First-principles data

We ran PBEsol on rhombohedral Y3In2Sc2N7 in R3m and found that its enthalpy of formation is -1.30 eV atom⁻¹.
We ran BEEF-vdW on ZnAg7 in Fm-3m and found that its atomic volume is 18.2 Å^3/atom.
We ran r2SCAN+rVV10 on Sb3Te in Pmm2 and found that its mass density is 6.74 g cm⁻³.
We ran r2SCAN on a random alloy of Ti5SeTe3 in I4/m and found that its atomic volume is 22.3 Å^3/atom.
When kagome Sn2Fe3 in R-3m is calculated with r2SCAN, the mass density is 8.21 g cm⁻³.
When orthorhombic Pt3NiTa6 in Amm2 is calculated with PBEsol, the D(E) averaged from about 0.2 eV below to about 0.2 eV above EF is 0.769 states/eV per atom.
We ran r2SCAN+rVV10 on amorphous GeSbTe (atomic ratio Ge:Sb:Te = 39:20:41) (remark: a learned potential made the glass) and found that its ρ is 5.644 g cm⁻³, its Young's modulus of elasticity is 30.317 GPa, its mean coordination number is 3.040, its average bond length is 2.723 Å and its formation energy per atom is 0.074 eV atom⁻¹.
When HfPd2CoSi4 in Pm is calculated with LDA, the D(E) averaged from about 0.2 eV below to about 0.2 eV above EF is 0.369 states/eV per atom.